{"compound": "NH3", "space_group": "P63/mmc", "method": "r²SCAN+rVV10", "net moment [μB per formula unit]": 0.00}
{"compound": "trigonal HgTe5", "space_group": "P3_221", "method": "DFT (r2SCAN)", "total spin moment [μB per formula unit]": 0.00}
{"compound": "orthorhombic Be6Ni5", "space_group": "Immm", "method": "DFT (r2SCAN)", "magnetic moment per formula unit [μB]": 0.00}
{"compound": "cubic Au2S", "space_group": "Pn-3m", "method": "DFT (r2SCAN)", "net magnetic moment [μB per formula unit]": 0.00}
{"compound": "monoclinic FeP2Zr2", "space_group": "P2_1/m", "method": "r²SCAN+rVV10", "net moment [μB per formula unit]": 1.78}
{"compound": "cubic Cs2I6Te", "space_group": "Fm-3m", "method": "optB86b-vdW", "net moment [μB/formula unit]": 0.00}
{"compound": "tetragonal H2Li4O3", "space_group": "I4/mmm", "method": "optB86b-vdW", "net magnetic moment per formula unit [μB]": 0.00}
{"compound": "trigonal BaBr6CsKMn", "space_group": "P3m1", "method": "DFT (PBEsol)", "remark": "another spin order may be lower", "magnetic moment [μB/formula unit]": 5.0}
{"compound": "triclinic HfO32Se8Te7", "space_group": "P1", "method": "r²SCANh", "magnetic moment per formula unit [μB]": 0.00}
{"compound": "monoclinic AuGeLa2", "space_group": "P2_1/m", "method": "DFT (r2SCAN)", "net moment [μB per formula unit]": 0.57}
{"compound": "rhombohedral I2Sb2V", "space_group": "R-3m", "method": "r²SCAN+rVV10", "total spin moment [μB per formula unit]": 0.00}
{"compound": "tetragonal Al2BiCa5", "space_group": "I4/mcm", "method": "DFT (r2SCAN)", "total magnetic moment per formula unit [μB]": 1.80}
{"compound": "cubic AlFe2Re", "space_group": "F-43m", "method": "r²SCAN-L", "remark": "another spin order may be lower", "magnetic moment per formula unit [μB]": 3.84}
{"compound": "trigonal LiSb4Te7", "space_group": "P-3m1", "method": "optB86b-vdW", "net moment [μB/formula unit]": 0.00}
{"compound": "tetragonal Ce2HfN2S2", "space_group": "I4/mmm", "method": "PBEsol+SOC", "remark": "another spin order may be lower", "net magnetic moment [μB per formula unit]": 1.84}
{"compound": "tetragonal Ca4Mn4SbSn3", "space_group": "P4mm", "method": "DFT (r2SCAN)", "magnetic moment per formula unit [μB]": 0.00}
{"compound": "orthorhombic Al2Te2Y5", "space_group": "Cmce", "method": "r²SCAN+rVV10", "magnetic moment [μB/formula unit]": 2.94}
{"compound": "EuSrSb2As2", "space_group": "Pm", "method": "PBEsol+SOC", "remark": "another spin order may be lower", "magnetic moment per formula unit [μB]": 6.64}
{"compound": "orthorhombic GaKSb4", "space_group": "Pnma", "method": "r²SCAN+rVV10", "total magnetic moment [μB/formula unit]": 0.00}
{"compound": "rhombohedral C5ScTa4", "space_group": "R-3m", "method": "DFT (r2SCAN)", "net moment [μB/formula unit]": 0.00}
{"compound": "RaCo2P2", "space_group": "I4/mmm", "method": "DFT (r2SCAN)", "magnetic moment [μB/formula unit]": 1.09}
{"compound": "monoclinic Mn3N9Sr8", "space_group": "P2_1/c", "method": "DFT (r2SCAN)", "magnetic moment [μB per formula unit]": 0.00}
{"compound": "Cd2MnCl6", "space_group": "P-31m", "method": "DSH", "remark": "another spin order may be lower", "magnetic moment per formula unit [μB]": 5.00}
{"compound": "monoclinic BiO4Te", "space_group": "Cc", "method": "DFT (PBEsol)", "net magnetic moment [μB/formula unit]": 0.00}